DFT results

YVS4 in P-1, no. 2 (under 1 GPa) was studied in BEEF-vdW, where its V/N equals 25.1 Å³ per atom.